Computed values

Hf3GeO8 in I-42m, N on O's site, site 8i at 0.21 0.21 0.41; r2SCAN with HSE06 band edges; zero-phonon line (ZPL) for electron capture at q = 0 4.62 eV; Franck-Condon shift dFC for capture of an electron by a center of charge 0 1.40 eV; avg. phonon energy (e⁻ capture at q = 0) 48 meV; lower bound on the Huang–Rhys factor S for electron capture in charge state 0 29.1; photoluminescence peak energy for radiative recombination of a conduction-band electron with the defect in charge state 0 3.21 eV
novgorodovaite (Ca2(C2O4)Cl2·2H2O), O-site S, Wyckoff 8j, x = 0.11, y = 0.32, z = 0.99; r2SCAN with HSE06 band edges (remark: further charges may be stable); zero-phonon line (ZPL) for electron capture at q = +1 4.02 eV; Franck-Condon shift dFC for capture of an electron by a center of charge +1 1.27 eV; avg. phonon energy (e⁻ capture at q = +1) 70 meV; lower bound on the Huang–Rhys factor S for electron capture in charge state +1 18.2; classical barrier height Eb for radiationless electron capture at defect charge +1 1.48 eV; photoluminescence peak energy for radiative recombination of a conduction-band electron with the defect in charge state +1 2.74 eV
beta-TaON, missing O atom; DD-RSH-CAM (remark: further charges may be stable); 0–0 transition energy for hole capture starting from charge state +1 2.44 eV; reorganization energy for hole capture by the q = +1 defect 0.63 eV; average phonon energy for hole capture in charge state +1 53 meV; lower bound on the HR factor for hole capture at charge +1 11.8; classical activation barrier to radiationless hole capture at a centre of charge +1 1.30 eV; emission maximum assuming radiative hole capture by a center of charge +1 1.81 eV
CaCu2O4 in I41/a, interstitial O; r2SCAN with HSE06 band edges; zero-phonon line (ZPL) for electron capture at q = +1 1.52 eV; Franck-Condon shift dFC for capture of an electron by a center of charge +1 0.63 eV; photoluminescence peak energy for radiative recombination of a conduction-band electron with the defect in charge state +1 0.90 eV; emission FWHM at 300 K for electron capture in charge state +1 0.48 eV
Na6MgS4 in P63mc, N on S's site, site 2b at 1/3 2/3 0.06; r2SCAN with HSE06 band edges; 0–0 transition energy for hole capture starting from charge state -1 2.29 eV; reorganization energy for hole capture by the q = -1 defect 0.79 eV; average phonon energy for hole capture in charge state -1 35 meV; lower bound on the HR factor for hole capture at charge -1 22.5; classical activation barrier to radiationless hole capture at a centre of charge -1 0.71 eV; emission maximum assuming radiative hole capture by a center of charge -1 1.50 eV
Mg2TeSe in I-42d, Mg-site Li; r2SCAN+rVV10 with HSE06 band edges; zero-phonon line (ZPL) for electron capture at q = 0 2.22 eV; Franck-Condon shift dFC for capture of an electron by a center of charge 0 0.60 eV; avg. phonon energy (e⁻ capture at q = 0) 25 meV; lower bound on the Huang–Rhys factor S for electron capture in charge state 0 23.9; classical barrier height Eb for radiationless electron capture at defect charge 0 1.10 eV; photoluminescence peak energy for radiative recombination of a conduction-band electron with the defect in charge state 0 1.62 eV
κ-Al2O3, Al-site Gd, at (0.17, 0.03, 0), Wyckoff 4a; r2SCAN with HSE06 band edges; zero-phonon line (ZPL) for electron capture at q = +1 5.48 eV; Franck-Condon shift dFC for capture of an electron by a center of charge +1 1.51 eV; avg. phonon energy (e⁻ capture at q = +1) 74 meV; lower bound on the Huang–Rhys factor S for electron capture in charge state +1 20.4; classical barrier height Eb for radiationless electron capture at defect charge +1 2.60 eV; photoluminescence peak energy for radiative recombination of a conduction-band electron with the defect in charge state +1 3.96 eV
alpha-TeO2, Te-site Sn; HSE06 (remark: further charges may be stable); 0–0 transition energy for hole capture starting from charge state -1 2.38 eV; reorganization energy for hole capture by the q = -1 defect 1.24 eV; average phonon energy for hole capture in charge state -1 50 meV; lower bound on the HR factor for hole capture at charge -1 24.8; classical activation barrier to radiationless hole capture at a centre of charge -1 0.26 eV; emission maximum assuming radiative hole capture by a center of charge -1 1.14 eV
1T-PtS2 in P-3m1, Cl on S's site; r2SCAN+rVV10 with HSE06 band edges; 0–0 transition energy for hole capture starting from charge state 0 0.68 eV; reorganization energy for hole capture by the q = 0 defect 0.26 eV; average phonon energy for hole capture in charge state 0 25 meV; lower bound on the HR factor for hole capture at charge 0 10.2; classical activation barrier to radiationless hole capture at a centre of charge 0 0.18 eV; emission maximum assuming radiative hole capture by a center of charge 0 0.43 eV
ZnGa2S4 in P-42m, Zn-site Eu; r2SCAN with HSE06 band edges; zero-phonon line (ZPL) for electron capture at q = +1 2.12 eV; Franck-Condon shift dFC for capture of an electron by a center of charge +1 0.17 eV; photoluminescence peak energy for radiative recombination of a conduction-band electron with the defect in charge state +1 1.94 eV; emission FWHM at 300 K for electron capture in charge state +1 0.22 eV
AgGaSiS4 in I-4, Ho on Ag's site; r2SCAN with HSE06 band edges; 0–0 transition energy for hole capture starting from charge state 0 1.91 eV; reorganization energy for hole capture by the q = 0 defect 0.98 eV; average phonon energy for hole capture in charge state 0 25 meV; classical activation barrier to radiationless hole capture at a centre of charge 0 0.22 eV; emission maximum assuming radiative hole capture by a center of charge 0 0.93 eV; PL band width W(300 K) for hole capture by the 0 state 0.55 eV
YSc3O6 in Ia-3, Mn on Sc's site; r2SCAN with HSE06 band edges (remark: further charges may be stable); 0–0 transition energy for hole capture starting from charge state -1 2.89 eV; reorganization energy for hole capture by the q = -1 defect 1.25 eV; average phonon energy for hole capture in charge state -1 56 meV; lower bound on the HR factor for hole capture at charge -1 22.5; classical activation barrier to radiationless hole capture at a centre of charge -1 0.54 eV; emission maximum assuming radiative hole capture by a center of charge -1 1.64 eV